DFT results

crystal & symmetry & system & experimental value & functional & remark & result \\
\hline
tetragonal Cu₂MgGeTe₄ & I-42m, No. 121 & - & - & r2SCAN meta-GGA & - & cell volume per atom 28.4 Å³/atom \\
Cs2ScGaS4 & Fddd & - & - & r²SCAN+rVV10 & - & cell volume per atom 31.9 Å³/atom \\
TeSe2 & R-3m & - & - & HSE06+SOC & - & relaxation-time-normalized electrical conductivity of the undoped crystal parallel to the a axis at 300 K 0.017 ×10¹⁸ per Ω m s; relaxation-time-normalized electrical conductivity of the undoped crystal parallel to the a axis at 600 K 0.51 ×10¹⁸ per Ω m s; relaxation-time-normalized electrical conductivity of the undoped crystal parallel to the a axis at 900 K 1.9 ×10¹⁸ per Ω m s; intrinsic c-axis conductivity normalised by the relaxation time τ at 300 K 0.014 ×10¹⁸ per Ω m s; intrinsic c-axis conductivity normalised by the relaxation time τ at 600 K 0.30 ×10¹⁸ per Ω m s; intrinsic c-axis conductivity normalised by the relaxation time τ at 900 K 0.92 ×10¹⁸ per Ω m s \\
tetragonal Hf₅Rh₄Cu & P4/mmm, No. 123 & - & - & r2SCAN meta-GGA & - & average Bader charge of Hf 1.55 e; average Bader charge of Rh -1.64 e; average Bader charge of Cu -1.23 e \\
cubic Sc₁₂Ni₆Al & Im-3, No. 204 & - & - & r2SCAN meta-GGA & - & average Bader charge of Sc 1.25 e; average Bader charge of Ni -1.90 e; average Bader charge of Al -2.67 e \\
tetragonal Ra₂ZnF₆ & I4/mmm, No. 139 & - & - & r2SCAN meta-GGA & - & zz component of the Ra electric-field-gradient tensor in its principal axis system 0.72 ×10²¹ V/m²; ηQ(Ra) 0.00; zz component of the Zn electric-field-gradient tensor in its principal axis system -6.81 ×10²¹ V/m²; ηQ(Zn) 0.00; magnitude of the Zn quadrupole coupling constant 20.1 MHz; highest ν_NQR(Zn) 6.03 MHz \\
tetragonal MnAg₅Al & P4/mmm, No. 123 & - & - & DFT (PBEsol) & - & electronic DOS in a window of about ±0.4 eV centered on the Fermi energy 0.436 states/eV per atom; highest phonon frequency at q = 0 for the cell used in the calculation 289.0 1/cm; maximum local spin moment 4.224 Bohr magnetons \\
tetragonal Y₂AgAu & P4/mmm, No. 123 & - & - & r2SCAN meta-GGA & - & ρλ product along the least favorable axis 13.8 ×10⁻¹⁶ Ω m² \\
tetragonal CsMg₄SbP₂ & P4/mmm, No. 123 & - & - & MACE-MPA-0+D3(BJ) (machine-learned potential) & without LO-TO splitting & highest Γ-point phonon frequency 320 1/cm \\
trigonal BaSi2 & P-3m1 & - & - & AM05 & - & electronic DOS in a window of about ±0.4 eV centered on the Fermi energy 0.333 states/eV per atom \\
orthorhombic NaC (disodium acetylide) & Immm, No. 71 & Li(Na) center, 1 out of 16 & - & WC & doubtful: it includes the strain energy of another functional's geometry & substitution energy -0.14 eV \\
tetragonal Cu₂Se (dicopper selenide) & P42₁2, No. 90 & - & - & r²SCAN+rVV10 & - & gravimetric O₂ uptake in the first step 3.9 % \\
BaSrIn2Sb2 & P-3m1 & on the lattice of BaSrAg2Sb2 & - & HSE06 hybrid DFT & - & calculated energy band gap 0.00 eV \\
tetragonal Ta₅V & P4/mmm, No. 123 & uniaxially strained by -1.5% along [110] & - & r2SCAN meta-GGA & without LO-TO splitting & highest Γ-point phonon frequency 214 1/cm \\
monoclinic C₄H₅CdN₃O₆ & P2₁/c, No. 14 & - & - & HSE06 hybrid DFT & - & calculated energy band gap 5.25 eV \\
cubic Ni₅InSe₈ & F-43m, No. 216 & - & - & r2SCAN meta-GGA & - & mean energy of the filled selenium 4p states measured from the Fermi level -3.55 eV \\
orthorhombic Ag₂BiAlS₄ & Pmn2₁, No. 31 & - & - & r2SCAN meta-GGA & - & NLO coefficient d_powder 17.7 pm/V; maximum SHG coefficient d for parallel pump and harmonic polarizations 26.4 pm/V; Miller's ratio 0.086 pm/V \\
monoclinic ZrNb₄ & C2/m, No. 12 & - & - & r2SCAN meta-GGA & - & mass per unit volume 8.134 g/cc; mean distance to the closest neighbouring atom 2.856 Å; a 13.93 Å; length of lattice vector b 4.651 Å; c-axis length 2.942 Å; lattice parameter β (conventional cell) 97.58 deg \\
alpha-aluminum(III) oxide & R-3c, No. 167 & V(Al)–F(O) & - & r2SCAN meta-GGA & the host may rearrange around F_O–v_Al(+1) & transition level ε(+/0) measured from the VBM 0.34 eV \\
monoclinic Ba₃Ta₂S₈ & P2/m, No. 10 & negative charge carriers (e⁻) & - & r²SCAN+SOC & The undoped crystal's own electrons and holes change the coefficient by 10 μV/K or more up to 10¹⁸ per cm³ at 900 K, and the second set's often at heavier doping and lower temperature too. Those values hang on the gap, and on giving electrons and holes the same relaxation time. r2SCAN usually makes a gap too narrow. HSE06 gives these bands a gap of 1.36 eV & Seebeck coefficient at 600 K and a carrier concentration of 1e+18 cm⁻³ -505 μV K⁻¹; Seebeck coefficient at 600 K and a carrier concentration of 1e+19 cm⁻³ -310 μV K⁻¹; Seebeck coefficient at 600 K and a carrier concentration of 1e+20 cm⁻³ -134 μV K⁻¹; Seebeck coefficient at 600 K and a carrier concentration of 1e+21 cm⁻³ -18 μV K⁻¹ \\
monoclinic ordered Cd₀.₄Hg₀.₂Zn₀.₄S & Cm, No. 8 & V(Zn)⁰ center (site 1 of 2), 30-site supercell & - & DFT (PBEsol) & doubtful: the moment doesn't fit the electron count, so bands are partly filled on this k-mesh & calculated maximum bandgap in the neighbourhood of the Fermi energy 0.985 eV; calculated electronic gap between occupied and empty levels 0.000 eV \\
K2PbSnS4 & Pmn21 & - & - & r²SCAN+rVV10 & - & calculated minimum vertical gap between the valence and conduction bands 2.57 eV; bandgap calculated with spin–orbit coupling (SOC) 2.21 eV \\
Y2WO6 & P42/mnm & - & Y2WO6 (P21/m): density = 6630 kg/m³ & r2SCAN meta-GGA & - & shear elastic modulus 72.6 GPa; Young's modulus 191 GPa; negative ratio of transverse to axial strain 0.32; mass per unit volume 6.24 g/cc; hydrostatic bulk modulus 174 GPa; A^U 1.8 \\
rhombohedral SrCo₃(CO₃)₄ & R3, No. 146 & - & - & r²SCAN+U & - & convex hull distance ΔE_hull 34 meV per atom; mass per unit volume 3.94 g/cc \\
TaWMn3Si & P63mc & double counting: fixed, bands: r2scan, kelvin: 600 & - & r²SCAN+DMFT at 600 K with a fixed double counting, paramagnetic & - & Eg (DMFT, paramagnetic) 0.0 eV; largest long-time local moment (z component, paramagnetic DMFT) 0.88 Bohr magnetons; largest instantaneous local magnetic moment along one axis from DMFT 2.10 Bohr magnetons \\
tetragonal CsNa₂BN₂ & I4/mmm, No. 139 & - & - & HSE06 hybrid DFT & - & calculated minimum vertical gap between the valence and conduction bands 3.78 eV; bandgap calculated with spin–orbit coupling (SOC) 3.59 eV; mass per unit volume 3.61 g/cc; energy relative to competing phases 9 meV per atom \\
trigonal Sr₂RhC₂ & P-3m1, No. 164 & - & - & r2SCAN meta-GGA & - & cell volume per atom 21.0 Å³/atom \\
orthorhombic ordered Hg₀.₅Zn₀.₅Te (110) & Pmc2₁, No. 26 & terminated by HgZnTe₂ over HgZnTe₂ & - & r²SCAN+rVV10 & - & shift of the outer Zn atoms toward the vacuum, relative to the slab midplane -0.70 Å; shift of the outer Hg atoms toward the vacuum, relative to the slab midplane -0.64 Å \\
orthorhombic NbV₂B₄ & Immm, No. 71 & - & - & r2SCAN meta-GGA & - & C44 223 GPa; C55 220 GPa; C66 281 GPa \\
monazite-type strontium selenate & - & hole-type charge carriers & - & HSE06+SOC & The holes are so heavy that they may hop rather than move in bands, which the calculation assumes & maximum power factor divided by relaxation time at 300 K 7.8 ×10¹⁰ W/(m K² s); maximum power factor divided by relaxation time at 600 K 8.8 ×10¹⁰ W/(m K² s); maximum power factor divided by relaxation time at 900 K 8.8 ×10¹⁰ W/(m K² s) \\
monoclinic Hg₃MoTe₂F₆ & C2/m, No. 12 & - & - & r²SCAN+U+rVV10 & - & conduction-band effective mass along b 0.51 m_e; me* at 27° from c 0.96 m_e; me* at 17° from [101] 3.6 m_e \\
Sr2NiCu & R3m & - & - & MACE-MPA-0 (machine-learned potential) & - & G_VRH 12.96 GPa; E_Hill 33.35 GPa; C11 58.51 GPa; C12 21.23 GPa; C13 11.50 GPa; C33 37.51 GPa \\